First-principles data

BaS3 (P21212) by r²SCAN+rVV10 shifted to the HSE06 gap → calculated optical absorption onset relative to Eg 0.15 eV, lowest photon energy with direct absorption coefficient α_dir ≥ 10 μm⁻¹ 2.77 eV, α at 589 nm (direct transitions only) 0.76 per μm, theoretical maximum power conversion efficiency of a 0.5 μm thick solar cell from direct absorption 17.6 %
chalcopyrite MgSiP2, Si_P by r²SCAN with HSE06 band edges → (1+/0) charge transition level above the VBM 0.51 eV, (1+/0) charge transition level below the CBM 1.49 eV, (0/1−) charge transition level above the VBM 1.24 eV, (0/1−) charge transition level below the CBM 0.76 eV
Sm2ZrS5 (No. 62) by r²SCAN shifted to the HSE06 gap → index of refraction for a-polarized light (589 nm) 3.03, refractive index at 589 nm for light polarized along b 3.15, refractive index along the c axis at 589 nm 3.02
amorphous La2O3, interstitial Ag, mean over sites by HSE06 hybrid DFT (remark: this method failed its lab check; a learned potential made the glass) → effective Hubbard U in charge state +2 0.00 eV, effective Hubbard U in charge state +1 2.38 eV, effective Hubbard U in charge state 0 -0.46 eV
AuSbTe (No. 15) by r²SCAN+rVV10 → Au 5d PDOS per atom integrated over occupied states 9.6, Au 5d-band center vs. VBM (occupied states) -4.68 eV, Sb 5s PDOS per atom integrated over occupied states 1.8, Sb 5s-band center vs. VBM (occupied states) -9.01 eV, Sb 5p PDOS per atom integrated over occupied states 3.2, Sb 5p-band center vs. VBM (occupied states) -3.25 eV
HgCoNpO6 (C2/c) by r²SCAN+U → formation energy -1.59 eV atom⁻¹
CrMnAl (No. 107) by r2SCAN meta-GGA → formation energy -0.15 eV atom⁻¹
FeRh5Ga4 (No. 123) by r2SCAN meta-GGA → shear elastic modulus 82 GPa, elastic modulus (E) 218 GPa
Cs2Pt3Se4 (No. 69), V_Se^{0}, Se-rich by r²SCAN+rVV10 → formation enthalpy 2.68 eV
LaAu2GaAl (I-4m2) by r2SCAN meta-GGA → plasma frequency 5.17 eV, root mean square (RMS) electron velocity on the Fermi surface 6.96 ×10⁵ m/s, bulk resistivity × electron mean free path 13.7 ×10⁻¹⁶ Ω m², lowest free-carrier plasma energy 4.07 eV, largest principal plasma frequency 5.64 eV, resistivity scaling figure of merit ρλ for the best axis 11.6 ×10⁻¹⁶ Ω m²
Sr2NiN2 (I4/mmm) by r2SCAN meta-GGA → Sr-projected ⟨ωph⟩ 133 1/cm, Ni-projected ⟨ωph⟩ 214 1/cm, N-projected ⟨ωph⟩ 412 1/cm
RuO2 (P42/mnm), dilute La solute on Ru's site by r2SCAN meta-GGA (remark: with a chemical potential of -1.38 eV for the replaced atom) → heat of solution ΔH_sol from the pure element -5.65 eV